Simulation summary

Q: What does r²SCAN+rVV10 give for Sn3GeO4 [I4mm]?
A: The unit cell volume is 261.2 Å³ and the number of formula units Z is 2.

Q: What does GGA-PBEsol give for ZrAs [Fm-3m]?
A: The volume of the unit cell is 157.5 Å³ and the number of atoms in the cell is 8.

Q: What does r²SCAN+rVV10 give for Li3YBi2 [Pmn2_1]?
A: The unit cell volume (12 atoms) is 282.4 Å³.

Q: What does r²SCAN give for SiN2 [Pa-3]?
A: The cell volume (12 atoms) is 87.48 Å³.

Q: What does r²SCAN give for Ba3AgCdS3F3 [P-4m2]?
A: The volume of the unit cell (22 atoms) is 495.7 Å³.

Q: What does GGA-PBEsol give for Cs2MnF2I4 [I4/mmm]?
A: The conventional cell volume is 657.4 Å³ and the number of atoms in the cell is 18.

Task: estimate the GGA-PBE result for HfMoSi4 [P4/mmm].
Answer: conventional cell volume 89.29 Å³ and number of atoms in the cell 6

Q: What does optB88-vdW give for rock salt CaSe [Fm-3m]?
A: The unit cell volume is 209.3 Å³ and the number of atoms in the cell is 8.

Q: What does HSE give for HfVPt2 [Imma]?
A: The cell volume V (16 atoms) is 261.7 Å³ and the volume per atom is 16.35 Å³.

Q: What does r²SCAN+rVV10 give for LiMoAsS [P63mc]?
A: The unit cell volume is 127.9 Å³ and the number of atoms in the cell is 8.

Q: What does DFT-LDA give for MoNi [P4/mmm]?
A: The volume of the conventional unit cell (Z = 1) is 24.88 Å³.

Q: What does r²SCAN+rVV10 give for PbSnSe2 [Amm2]?
A: The unit cell volume is 219.9 Å³, the number of formula units Z is 2 and the volume per atom is 27.49 Å³.

Q: What does r²SCAN give for Zr2MoW3N6 [Cm]?
A: The unit cell volume (24 atoms) is 259.3 Å³.

Task: estimate the r²SCAN+rVV10 result for SrMgSnSe4 [Fdd2].
Answer: unit-cell volume (224 atoms) 6411 Å³

Q: What does r²SCAN+U give for Zr18V2O41 [P-1]?
A: The cell volume V is 707.6 Å³ and the number of atoms in the cell is 61.

Q: What does r²SCAN give for MgSc2Ga2 [P4/mbm]?
A: The cell volume is 198.9 Å³, the number of atoms in the cell is 10 and the volume per atom is 19.89 Å³.